DFT results

r2SCAN run on Al4In4Mn4Y(110) (I4/mmm) finished: surface energy = 1.16 J/m²
LDA run on WHfO4(100) (P4/nmm), 7.1 Å thick film (remark: doubtful: it includes the strain energy of another functional's geometry) finished: surface energy = 1.43 J/m²